[r²SCAN] tungstia (WO3) (#147): cell volume = 343.0 Å³, number of atoms in the cell = 24
[PBEsol+D3] Ga3NP2 (#119): cell volume = 202.7 Å³, number of atoms in the cell = 12
[HSE06+D3(BJ)] PtS3TeTi (#156): cell volume (Z = 1) = 118.1 Å³
[r²SCAN+rVV10] Cs2NiP (P-3m1): cell volume (4 atoms) = 131.7 Å³
[TM] B2GeMgO6 (#148): cell volume (hexagonal axes, 30 atoms) = 261.4 Å³, volume per atom = 8.715 Å³
[PBEsol] carbon dioxide (CO2) (#15): cell volume (48 atoms) = 331.6 Å³
[HSE06] Al6HfRu3Ti2 (#44): cell volume (24 atoms) = 351.2 Å³
[PET-OMAD-S (machine-learned potential)] C2N2NbTi3 (#139): cell volume = 158.7 Å³, number of atoms in the cell = 16, volume per atom = 9.916 Å³
[HSE06] Cl4Fr2Ge (#139): cell volume (14 atoms) = 503.6 Å³, volume per atom = 35.97 Å³
[r²SCAN] vanadium dihydride (VH2) (#139): cell volume (Z = 2) = 39.60 Å³
[r²SCAN+rVV10] HInK (#166): cell volume (hexagonal axes) = 464.6 Å³, number of formula units Z = 6
[PET-MAD-S 1.6+D3(BJ) (machine-learned potential)] Al7As3Sb4 (#160): cell volume (hexagonal axes) = 1100 Å³, number of formula units Z = 3, volume per atom = 26.19 Å³
[r²SCAN+rVV10] C2ClSc3 (#12): cell volume (24 atoms) = 347.0 Å³, volume per atom = 14.46 Å³
[r²SCAN] LiAsO2 (P21/c): cell volume = 212.6 Å³, number of atoms in the cell = 16
[r²SCAN] CdSb2Sn (#122): cell volume = 559.6 Å³, number of atoms in the cell = 16
[r²SCAN] CSScZr (#187): cell volume = 123.1 Å³, number of formula units Z = 2
[PBE] BaK3 (#225) (remark: doubtful): cell volume = 1121 Å³, number of atoms in the cell = 16
[r²SCAN+rVV10] GaHf2N (#194): cell volume = 121.9 Å³, number of formula units Z = 2, volume per atom = 15.24 Å³
[r²SCAN] La3O10Re2 (#12): cell volume = 399.9 Å³, number of formula units Z = 2, volume per atom = 13.33 Å³
[HSE06] NpBi (Fm-3m): cell volume (Z = 4) = 258.0 Å³, volume per atom = 32.25 Å³
[HSE06] Ca3Ga2O12Pb2Si (#142): cell volume = 2034 Å³, number of formula units Z = 8
[PBE] Mn2CoGaN (P4/mmm): cell volume = 53.83 Å³, number of atoms in the cell = 5
[r²SCAN] Ga2MgO6Si (#63): cell volume = 800.0 Å³, number of formula units Z = 8
[PBE] GeTi10V3 (#194): cell volume (Z = 2) = 466.8 Å³